We ran r2SCAN meta-GGA on CsNpNbO6 (Imma) and found that its net spin moment is 0.00 μB/atom.

When CsRb2Sb2Cl9 (#164) is calculated with r2SCAN+rVV10, the Sb–Cl nearest-neighbor distance is 2.50 Å, the Rb–Cl nearest-neighbor distance is 3.60 Å and the Cs–Cl nearest-neighbor distance is 3.72 Å.

We ran r2SCAN+rVV10 on Na2ZrBr6 (#162) and found that its conduction-band effective mass parallel to the ab plane is 3.6 m_0 and its conduction-band effective mass along c is 9.9 m_0.

We ran HSE06 hybrid DFT on Cu2CdGeTe4 (#121) (remark: doubtful) and found that its calculated largest energy gap near the Fermi level is 0.677 eV.

When C16H12N2O8PtS4 (#2) (at 6 GPa) is calculated with HSE06+D3(BJ) (remark: doubtful: the cell isn't fully relaxed), the calculated direct gap E_g,dir is 2.067 eV and the hole effective mass (harmonic mean over directions) is 5.852 m_0.

When Mg2InCr3S8 (#166) is calculated with r2SCAN meta-GGA, the valence-band hole effective mass within the ab plane is 1.9 m_0 and the hole mass parallel to the c-axis is 1.8 m_0.

When cadmium telluride (#181) is calculated with r2SCAN + spin-orbit coupling (remark: The undoped crystal's own electrons and holes change the coefficient by 10 μV/K or more up to 10¹⁹ per cm³ at 900 K, and the second set's often at heavier doping and lower temperature too. Those values hang on the gap, and on giving electrons and holes the same relaxation time. r2SCAN usually makes a gap too narrow. HSE06 gives these bands a gap of 0.81 eV), the undoped a-axis Seebeck coefficient at 300 K is -722 uV/K, the undoped a-axis Seebeck coefficient at 600 K is -378 uV/K, the undoped a-axis Seebeck coefficient at 900 K is -260 uV/K and the thermopower S (undoped, c direction, 900 K) is -132 uV/K.

When YbYV2O8 (#119) is calculated with r2SCAN meta-GGA, the energy above hull (E_hull) is 1 meV atom⁻¹, the cohesion energy is 6.37 eV atom⁻¹, the density is 5.20 g/cm^3 and the ΔH_f (incl. SOC) is -3.193 eV atom⁻¹.

When Ti2TaNbC4 (P4mm) is calculated with HISS, the density of electronic states g(E) within roughly 0.2 eV on either side of the Fermi level is 0.183 states/eV per atom.

We ran HSE06 + spin-orbit coupling on electrons in BaLa2PdO5 (P4/mbm) and found that its absolute Seebeck coefficient S(T = 900 K) at doping level N = 1e+18 cm⁻³ is -832 uV/K, its absolute Seebeck coefficient S(T = 900 K) at doping level N = 1e+19 cm⁻³ is -633 uV/K, its absolute Seebeck coefficient S(T = 900 K) at doping level N = 1e+20 cm⁻³ is -434 uV/K and its absolute Seebeck coefficient S(T = 900 K) at doping level N = 1e+21 cm⁻³ is -233 uV/K.

When a N interstitial in MgZrN2 (#141) is calculated with r2SCAN with HSE06 band edges (remark: further charges may be stable), the unpaired electron number in the q = +3 state is 0.00, the unpaired electron number in the q = +2 state is 1, the unpaired electron number in the q = 0 state is 1 and the unpaired electron number in the q = -1 state is 0.00.

When AgCoRuF6 (P-31c) is calculated with r2SCAN+U, the B/G ratio is 3.78, the speed of sound (longitudinal) is 3.91 km s⁻¹, the transverse elastic wave velocity v_t is 1.73 km s⁻¹, the average elastic wave velocity v_m is 1.95 km s⁻¹, the Debye temperature (Θ_D) is 239 K and the minimum lattice thermal conductivity is 0.70 W/(m K).

We ran r2SCAN meta-GGA on CaK2Se2 (#164) (+1.6% biaxial strain in the (10-10) plane, other dimensions held) and found that its strain energy per atom is 2.262 meV atom⁻¹ and its mean in-plane stress σ_∥ (positive = tensile) is 0.766 GPa.

We ran r2SCAN shifted to the HSE06 gap on BaSi(AsO4)2 (C2/m) and found that its n_∞ is 1.72, its high-frequency dielectric constant is 2.97, its n(589 nm) is 1.74, its long-wavelength birefringence is 0.044, its birefringence value (Δn) at λ = 589 nm is 0.045 and its Abbe number (ν_d) is 60.

We ran r2SCAN+DMFT at 600 K on V2Cr4Ga3N3 (#63) (double counting: following, bands: r2scan, kelvin: 600) and found that its spectral weight on magnetic ions normalised to the total at the poorer edge of the DMFT energy gap, assigned 0 if there is no gap or a broad band sets it is 0.00 %.

When tungsten sulfoselenide (#187) is calculated with r2SCAN+rVV10 and r2SCAN (remark: signs depend on the cell's orientation), the piezoelectric charge constant (d22) is 0.0 pC/N.

We ran r2SCAN meta-GGA on KBiF6 (P42/mcm) and found that its B/G ratio is 7.76, its speed of sound (longitudinal) is 2.39 km s⁻¹, its transverse elastic wave velocity v_t is 0.79 km s⁻¹, its average elastic wave velocity v_m is 0.90 km s⁻¹, its Debye temperature (Θ_D) is 103 K and its minimum lattice thermal conductivity is 0.33 W/(m K).

When Ba3Se4I2 (#15) is calculated with r2SCAN+rVV10, the energy above hull (E_hull) is 0.0 meV atom⁻¹, the cohesion energy is 4.07 eV atom⁻¹, the density is 5.05 g/cm^3 and the ΔH_f (incl. SOC) is -1.794 eV atom⁻¹.

We ran r2SCAN+rVV10 with HSE06 band edges on orthorhombic ZrO2(100)/cubic ZnAl2S4(100) and found that its valence band offset E_v(film) − E_v(substrate) is -2.06 eV and its conduction band offset E_c(film) − E_c(substrate) is 0.03 eV.

We ran r2SCAN+rVV10 on BaIrSb2 (#166) and found that its volume-normalized absorption cross section of a small nanosphere in water (400–700 nm) is 12 μm²/μm³ and its volume-normalized absorption cross section of a small nanosphere in water (700–1350 nm) is 9.0 μm²/μm³.

When Np2VCl8 (#12) is calculated with r2SCAN+U+rVV10, the monolayer IP is 5.80 eV, the electron affinity of an isolated layer is 4.04 eV, the net magnetisation M of the isolated layer is 5 μB per formula unit, the monolayer thickness t (top to bottom atomic plane) is 4.14 Å, the stacking period per layer in the parent crystal is 6.07 Å and the d_min (interlayer, atom to atom) is 3.53 Å.

When RbAg3Te2 (C2/m) is calculated with HSE06 hybrid DFT, the calculated E_g (direct) is 1.01 eV.

When a neutral Sc vacancy in Sc6AsS5 (#12) (site 8j at 0.25 0.33 0.75, Sc-rich) is calculated with r2SCAN meta-GGA, the formation energy before relaxation is 1.35 eV and the net moment change is 0.0 μB.

When NaPbCuO4 (#74) is calculated with r2SCAN shifted to the HSE06 gap, the a-axis refractive index at 589 nm is 2.90, the refractive index for 589 nm light polarised parallel to the b-axis is 2.67 and the n_c(589 nm) is 2.32.

When the tetragonal Fe2B(101)/monoclinic Ba3P14(010) interface is calculated with r2SCAN+rVV10, the shortest interatomic distance across the interface is 1.98 Å and the interface dipole potential is -0.03 eV.

When NaAgPuCl6 (#163) is calculated with r2SCAN+rVV10, the formation energy from the elements is -1.81 eV atom⁻¹.

When NiRhPdGa (F-43m) (+2% biaxial strain in the (001) plane) is calculated with DFT-LDA, the net spin moment is 0.18 μB/atom.

When Bi2MgTe4 (R-3m) is calculated with HSE06 + spin-orbit coupling, the intrinsic carrier density at 300 K is 7.5e+16 cm⁻³, the intrinsic carrier density at 600 K is 1.8e+18 cm⁻³ and the intrinsic carrier density at 900 K is 8.2e+18 cm⁻³.

We ran r2SCAN+rVV10 with HSE06 band edges on Cl at the O position in tin(II) hydrogen phosphate (#14) (site 4e at 0.49 0.08 0.77, in equilibrium with the phases into which the crystal would decompose) and found that its defect formation energy at mid-gap is 1.70 eV.

When Mo2RhPt5 (#38) is calculated with r2SCAN meta-GGA, the maximum ρλ over the transport axes is 28.2 ×10⁻¹⁶ Ω m².

When conduction-band electrons in lead bromochloride (#62) is calculated with r2SCAN + spin-orbit coupling, the absolute Seebeck coefficient S(T = 900 K) at doping level N = 1e+18 cm⁻³ is -783 uV/K, the absolute Seebeck coefficient S(T = 900 K) at doping level N = 1e+19 cm⁻³ is -585 uV/K, the absolute Seebeck coefficient S(T = 900 K) at doping level N = 1e+20 cm⁻³ is -387 uV/K and the absolute Seebeck coefficient S(T = 900 K) at doping level N = 1e+21 cm⁻³ is -194 uV/K.

When Y3Ni6Zn5 (#71) is calculated with r2SCAN meta-GGA, the volume-normalized absorption cross section of a small nanosphere in water (400–700 nm) is 19 μm²/μm³ and the volume-normalized absorption cross section of a small nanosphere in water (700–1350 nm) is 4.9 μm²/μm³.